In5Sb3Te3 (Pmm2) by DFT-r2SCAN -> lowest zone-center optical phonon frequency (negative if imaginary) 23.88 1/cm
Ra3Zr2S7 (I4/mmm) by r2SCAN+rVV10 -> electron effective mass mn* (density of states) 0.77 m_e, CB effective density of states at room temperature 1.7e+19 per cm³, energy separation between the two lowest conduction bands 0.05 eV, hole eff. mass 1.6 m_e, mh* (DOS) 2.5 m_e, effective density of states in the valence band at room temperature 9.9e+19 per cm³
ThOs4As12 (Im-3), holes by HSE06 + spin-orbit coupling -> thermopower S with 1e+18 carriers/cm³ at room temperature 360 μV/K, thermopower S with 1e+19 carriers/cm³ at room temperature 174 μV/K, thermopower S with 1e+20 carriers/cm³ at room temperature 60 μV/K
Hg2ZnTe3 (Cc) by r2SCAN+rVV10 -> Hg 5d electron count per atom (filled states) 10, centre of gravity of the occupied Hg 5d states with respect to the top of the valence band -7.01 eV, Zn 3d electron count per atom (filled states) 10, centre of gravity of the occupied Zn 3d states with respect to the top of the valence band -7.13 eV, Te 5s electron count per atom (filled states) 1.9, centre of gravity of the occupied Te 5s states with respect to the top of the valence band -11.32 eV
Sc2GaTiO6 (Pbcm) by r2SCAN+U -> ρ 4.67 g/cm³, energy relative to the most stable decomposition products 34 meV per atom
BaAgSn3 (I4mm) by vdW-DF (remark: without LO-TO splitting) -> ω_max(Γ) 145 1/cm
SrSb3Se6 (P21/m) by r2SCAN+rVV10 -> second-order elastic constant C11 51.1 GPa, second-order elastic constant C12 21.8 GPa, second-order elastic constant C13 16.9 GPa, second-order elastic constant C22 82.2 GPa, second-order elastic constant C23 21.3 GPa, second-order elastic constant C33 53.2 GPa
C12H12N2Te2 (P-1), P = 8 GPa by r2SCAN+D3(BJ) -> lowest zone-center optical phonon frequency (negative if imaginary) 65.31 1/cm
KNi2Se3 (R-3m) by DFT-r2SCAN -> K 3p electron count per atom (filled states) 6.0, centre of gravity of the occupied K 3p states with respect to the top of the valence band -14.33 eV, Ni 3d electron count per atom (filled states) 8.7, centre of gravity of the occupied Ni 3d states with respect to the top of the valence band -1.51 eV, Se 4p electron count per atom (filled states) 4.6, centre of gravity of the occupied Se 4p states with respect to the top of the valence band -3.13 eV
CdHg3Se4 (R3m) by DFT-PBEsol -> B0 52 GPa
BaCuGaF6 (C2), holes by r2SCAN + spin-orbit coupling (remark: The holes are so heavy that they may hop rather than move in bands, which the calculation assumes) -> thermopower S with 1e+18 carriers/cm³ at 600 K 810 μV/K, thermopower S with 1e+19 carriers/cm³ at 600 K 612 μV/K, thermopower S with 1e+20 carriers/cm³ at 600 K 413 μV/K, thermopower S with 1e+21 carriers/cm³ at 600 K 210 μV/K
Mg4In15Ga (P4/mmm) by DFT-r2SCAN -> volume-normalized absorption cross section of a small nanosphere in water (400–700 nm) 3.4 μm²/μm³, volume-normalized absorption cross section of a small nanosphere in water (700–1350 nm) 0.76 μm²/μm³
Fr2KLaCl6 (Fm-3m) by r2SCAN+rVV10 -> centre of gravity of the occupied Cl 3p states with respect to the top of the valence band -0.68 eV
Ba8Zr3Ta4O24 (Cmmm) by DFT-r2SCAN -> B0 142 GPa
Bi6SeO12 (R-3) by DFT-r2SCAN -> strongest IR peak position 242 1/cm, integrated IR intensity (strongest peak) 3638 km/mol, IR intensity summed over all modes 20806 km/mol, maximum polar-mode LO frequency ωLO 651 1/cm
NpFeRh2 (P4/mmm) by DFT-r2SCAN -> first-neighbor distance r(Fe–Rh) 2.79 Å, first-neighbor distance r(Np–Rh) 2.79 Å
C11H4O3S2 (P21) by r2SCAN+rVV10 shifted to the HSE06 gap -> real part of the refractive index at 589 nm with the electric field 23° off the a axis 1.58, principal refractive index at 589 nm (axis inclined 15° to c) 2.48, refractive index for 589 nm light polarised parallel to the b-axis 3.07
InGaTe3 (Cmc21) by DFT (LDA) -> volume per atom 30.9 Å3/atom
Ca4InO (Cmcm), (010) surface plane by RPBE -> non-dissociative N2 adsorption energy with the RPBE functional -0.67 eV
La2ONAt (C2/m) by r2SCAN+rVV10 shifted to the HSE06 gap -> photon energy hν at the 1 per micron onset of direct absorption 3.39 eV, calculated absorption onset relative to the band gap 0.42 eV, photon energy hν at the 10 per micron onset of direct absorption 3.92 eV, absorption coefficient at 589 nm from direct transitions 0.00 per μm, η_max of an ideal 0.5 μm thick solar cell (direct transitions only) 1.7 %
CaCo2F6 (P-31m), T = 300 K by r2SCAN+U -> lattice contribution to the thermal conductivity 6.0 W m⁻¹ K⁻¹, lattice thermal conductivity κl in the absence of isotopic disorder 6.0 W m⁻¹ K⁻¹, lattice thermal conductivity at a grain size of 100 nm 4.5 W m⁻¹ K⁻¹, lattice heat diffusivity 2.2 mm²/s, heat capacity at constant volume (Cv) 2.73 MJ/(m³ K), heat-capacity-weighted mean anharmonic linewidth relative to frequency (%) 2.4
γ-Ge3N4 (Fd-3m), holes by HSE06 + spin-orbit coupling -> thermopower S with 1e+18 carriers/cm³ at room temperature 752 μV/K, thermopower S with 1e+19 carriers/cm³ at room temperature 554 μV/K, thermopower S with 1e+20 carriers/cm³ at room temperature 357 μV/K, thermopower S with 1e+21 carriers/cm³ at room temperature 170 μV/K
Pd2Cu3Ga8 (Cmmm) by DFT-r2SCAN -> CIELAB lightness L* 85, CIELAB red-green coordinate a* -1, CIE 1976 b* coordinate -1, C*ab 1
Y2VO4(AsO4) (I-4m2), electrons by HSE06 + spin-orbit coupling -> peak τ-scaled power factor σS²/τ at room temperature 5.5 ×10¹⁰ W/(m K² s), peak τ-scaled power factor σS²/τ at 600 K 12 ×10¹⁰ W/(m K² s), peak τ-scaled power factor σS²/τ at 900 K 14 ×10¹⁰ W/(m K² s)